CaMg4Ge3 (P4/mmm, #123)
functional: r2SCAN
worst-axis ρ_0λ: 73.1 ×10⁻¹⁶ Ω m²

MgTiRh2 (Fm-3m, #225)
functional: r2SCAN
unscreened plasma frequency: 2.30 eV
rms Fermi velocity ⟨v_F²⟩^(1/2): 4.80 ×10⁵ m/s
λ × ρ_0: 47.0 ×10⁻¹⁶ Ω m²

a-TiTaZrOx (Ti:Ta:Zr = 50:30:20)
functional: r²SCAN+rVV10
remark: a learned potential made the glass
density: 5.62 g/cm³

film of body-centered cubic W(110) on monoclinic Ba3As14(011)
functional: r²SCAN+rVV10
d_min (film–substrate): 2.47 Å
interface dipole: 0.41 eV

BaCu2F8 (I422, #97)
functional: r2SCAN
formation energy relative to the convex hull: 90 meV per atom
cohesive energy per atom: 3.84 eV/atom
density: 3.87 g/cm³

Mn2AlSi (I4/mmm), (100) surface, 5.6 Å film
functional: PBEsol
work function Φ: 4.62 eV

Sc2NiRh (P4/mmm, #123)
functional: r2SCAN
occupation n_3d per Sc atom: 1.9
occupied Sc 3d band centre relative to E_F: -2.45 eV
occupation n_3d per Ni atom: 8.9
occupied Ni 3d band centre relative to E_F: -2.03 eV
occupation n_4d per Rh atom: 8.4
occupied Rh 4d band centre relative to E_F: -2.99 eV

Cu2NiCo (P4/mmm, #123)
functional: r²SCAN-L
net spin moment: 0.60 Bohr magnetons per atom

MgIn3 (Pm-3m)
functional: SCAN
average DOS within approximately ±0.2 eV of the Fermi level: 0.338 states/eV per atom

olivine-type Mg2SiS4 (Pnma), S vacancy, site 8d at 0.17 0.52 0.25, in the growth that favours it most
functional: r²SCAN with HSE06 band edges
remark: further charges may be stable
formation energy (E_F = E_g/2): 2.06 eV

Bi2Se2S (R3m, #160), vacant sulfur site
functional: r²SCAN+rVV10 with HSE06 band edges
remark: further charges may be stable
(2+/0) transition level above the valence band: 0.89 eV
(2+/0) transition level below the conduction band: 0.22 eV

amorphous W62N38
functional: r2SCAN
remark: a learned potential made the glass
harmonic lattice specific heat C_V at 500 K: 0.192 J g⁻¹ K⁻¹
harmonic lattice specific heat C_V at 600 K: 0.197 J g⁻¹ K⁻¹